First-principles data

According to r2SCAN+rVV10, PdSe8Cl2 in Pbca has a mean Bader charge on palladium atoms of 0.44 e, a mean Bader charge on selenium atoms of 0.07 e and a mean Bader charge on chlorine atoms of -0.51 e.
According to r2SCAN+U+rVV10, RbCuAuCl6 in P1 has a 4p-projected electron count per Rb site in the occupied bands of 6.0, a centre of gravity of the occupied Rb 4p states with respect to the top of the valence band of -8.69 eV, a 3d-projected electron count per Cu site in the occupied bands of 9.3, a centre of gravity of the occupied Cu 3d states with respect to the top of the valence band of -3.31 eV, a 5d-projected electron count per Au site in the occupied bands of 9.0 and a centre of gravity of the occupied Au 5d states with respect to the top of the valence band of -3.77 eV.
At the r2SCAN+U level, CuCoGaF6 in P-31c shows a principal component of the electric field gradient at the copper site of 0.156 ×10²¹ V/m², a ηQ(Cu) of 0.00, a Cu quadrupolar coupling constant CQ (absolute value) of 0.830 MHz, a highest Cu NQR frequency of 0.415 MHz, a principal component of the electric field gradient at the cobalt site of 9.54 ×10²¹ V/m² and a ηQ(Co) of 0.00.
According to DFT-r2SCAN, Ti7Zn2In3 in Fmmm has a 3d-projected electron count per Ti site in the occupied bands of 3.0, a mean energy of the filled titanium 3d states measured from the Fermi level of -1.39 eV, a 3d-projected electron count per Zn site in the occupied bands of 9.9, a mean energy of the filled zinc 3d states measured from the Fermi level of -7.24 eV, a 5s-projected electron count per In site in the occupied bands of 1.2 and a mean energy of the filled indium 5s states measured from the Fermi level of -6.34 eV.
According to r2SCAN+U+rVV10, Cd2Ni3O8 in C2/m has a bulk modulus of 169 GPa.
At the DFT-HSE06 level, a vanadium-for-Si substitution in Ba2SiSe4 in P21/m shows an ε(+/0) − Ev of 0.81 eV, an Ec − ε(+/0) of 2.44 eV, an ε(0/-) − Ev of 1.49 eV, an Ec − ε(0/-) of 1.76 eV, an ε(-/2-) − Ev of 2.90 eV and an Ec − ε(-/2-) of 0.35 eV.
According to DFT-HSE06, the Ca–Ge complex (Ca_Ga–Ge_Ga) in GaN has a net magnetic moment of the defect with charge +1 of 1 μ_B and a net magnetic moment of the defect with charge 0 of 0 μ_B.
At the r2SCAN+rVV10 level, SnP2S6 in R3 shows a heat of formation of -0.37 eV atom⁻¹.
According to r2SCAN+U, alpha-Mn3O4 (for T = 600 K) has a lattice thermal conductivity of 6.4 W m⁻¹ K⁻¹, an isotope-pure lattice thermal conductivity (LTC) of 6.4 W m⁻¹ K⁻¹, a phonon thermal conductivity for a grain size of 100 nm of 5.0 W m⁻¹ K⁻¹, a thermal diffusivity α (lattice only) of 1.9 mm²/s, a ρc_v of 3.41 MJ/(m³ K) and a heat-capacity-weighted anharmonic phonon linewidth as a percentage of frequency of 3.4.
According to DFT-r2SCAN, ZrW2AlC4 in C2/m has a ρ of 10.31 g/cm³, a ⟨dNN⟩ of 2.164 angstrom, a cell parameter a of 10.61 angstrom, a cell length b of 3.087 angstrom, a c-axis length of 5.319 angstrom and an angle β between the conventional lattice vectors a and c of 99.28 degrees.
At the DFT-r2SCAN level, SrZrP2 in R-3m shows an unscreened Drude plasma energy of 1.76 eV, a lowest unscreened intraband plasma energy over electric-field directions of 1.50 eV, a lowest plasmon energy ħω_pl of 15.95 eV, a total solar absorptance of an opaque surface of 59 %, a light transmittance τv of a 10 nm layer of 42 % and a hyperbolic bandwidth of 0.00 eV.
At the DFT-r2SCAN level, Ca3Cu2Ga4 in C2/m shows an average volume of calcium atoms by Bader partitioning of 14.5 Å3, an average volume of copper atoms by Bader partitioning of 20.5 Å3 and an average volume of gallium atoms by Bader partitioning of 25.7 Å3.